{"formula": "PbPtPuO6", "sg": "P-31c", "xc": "r2SCAN", "formation energy from the elements [eV per atom]": -1.58}
{"formula": "Na(H2)(SH)", "sg": "#26", "xc": "r2SCAN+rVV10", "formation energy from the elements [eV per atom]": -0.45}
{"formula": "Rb3AgMn2Cl9", "sg": "#164", "xc": "r2SCAN+U+rVV10", "formation energy from the elements [eV per atom]": -1.72}
{"formula": "NiCuAu2", "sg": "#65", "xc": "r2SCAN", "formation energy from the elements [eV per atom]": 0.03}
{"formula": "SrMgAg4", "sg": "#216", "xc": "r2SCAN", "formation energy from the elements [eV per atom]": -0.17}
{"formula": "ScTiRh", "sg": "#189", "xc": "r2SCAN", "formation energy from the elements [eV per atom]": -0.66}
{"formula": "euclase (BeAlSiO4(OH))", "xc": "RPBE", "formation energy from the elements [eV per atom]": -2.38, "experimental value": "formation enthalpy -2533 kJ/mol (euclase, 298 K)"}
{"formula": "GaPSiS", "sg": "P3m1", "xc": "rev-vdW-DF2", "formation energy from the elements [eV per atom]": -0.42}
{"formula": "hexagonal Laves phase MgIr2", "xc": "MACE-MPA-0 (machine-learned potential)", "formation energy from the elements [eV per atom]": -0.27}
{"formula": "Li60AgNb11O60", "sg": "#10", "xc": "r2SCAN", "formation energy from the elements [eV per atom]": -2.37}
{"formula": "Ti6Ga2C", "sg": "#123", "xc": "optPBE-vdW", "formation energy from the elements [eV per atom]": -0.49}
{"formula": "Tl2Ba2GeSe5", "sg": "#2", "xc": "r2SCAN+rVV10", "formation energy from the elements [eV per atom]": -1.24}
{"formula": "C15H15N5O2", "sg": "#2", "xc": "r2SCAN+rVV10", "formation energy from the elements [eV per atom]": -0.14}
{"formula": "Ti2Ni4SnGa", "sg": "#123", "xc": "PBEsol", "formation energy from the elements [eV per atom]": -0.39}
{"formula": "MoMn3AlAs4", "sg": "#156", "xc": "r2SCAN+rVV10", "formation energy from the elements [eV per atom]": -0.30}
{"formula": "ordered Ba0.5Sr0.5Si2O2N2", "sg": "#1", "xc": "r2SCAN", "formation energy from the elements [eV per atom]": -2.29}
{"formula": "CsYbCl3", "sg": "Pm-3m", "xc": "r2SCAN+rVV10", "formation energy from the elements [eV per atom]": -2.62}
{"formula": "Sr3ScZr2As6", "sg": "#12", "xc": "r2SCAN+rVV10", "formation energy from the elements [eV per atom]": -1.38}
{"formula": "C5A3 (Ca5Al6O14)", "xc": "r2SCAN", "formation energy from the elements [eV per atom]": -3.31}
{"formula": "LaZrCo10", "sg": "Pmmm", "xc": "r2SCAN", "formation energy from the elements [eV per atom]": -0.02}
{"formula": "Sr1.5Ca2.5IrO6", "sg": "#167", "case": "statistically disordered mixed crystal", "xc": "r2SCAN", "formation energy from the elements [eV per atom]": -2.56}
{"formula": "AuSbSn", "sg": "#216", "xc": "N12", "formation energy from the elements [eV per atom]": -0.07}
{"formula": "Sc3MoN5", "sg": "#166", "xc": "r2SCAN", "formation energy from the elements [eV per atom]": -1.51}
{"formula": "pyrochlore Y2Ti2O7", "sg": "#227", "xc": "revPBE", "formation energy from the elements [eV per atom]": -3.16, "experimental value": "formation enthalpy -3874 kJ/mol (298 K)"}
{"formula": "La6InPbGe", "sg": "#174", "xc": "mBEEF", "remark": "doubtful: it includes the strain energy of another functional's geometry", "formation energy from the elements [eV per atom]": -0.58}
{"formula": "CsMgSbTe3", "sg": "Cmc21", "xc": "r2SCAN+rVV10", "formation energy from the elements [eV per atom]": -0.78}
{"formula": "KNiAsO4", "sg": "#148", "xc": "r2SCAN+U", "formation energy from the elements [eV per atom]": -1.68}
{"formula": "Nb3BP", "sg": "#63", "xc": "r2SCAN", "formation energy from the elements [eV per atom]": -0.81}
{"formula": "AlMoF6", "sg": "Fm-3m", "xc": "r2SCAN+U", "formation energy from the elements [eV per atom]": -3.32}
{"formula": "CaTaO3", "sg": "#161", "xc": "HSE06", "remark": "doubtful: it includes the strain energy of another functional's geometry", "formation energy from the elements [eV per atom]": -2.85}
{"formula": "ordered W0.75Mo0.25Te2", "sg": "#194", "xc": "HSE06", "formation energy from the elements [eV per atom]": -0.18}
{"formula": "ordered BaPtZn0.5Cd0.5", "sg": "#12", "xc": "r2SCAN", "formation energy from the elements [eV per atom]": -0.70}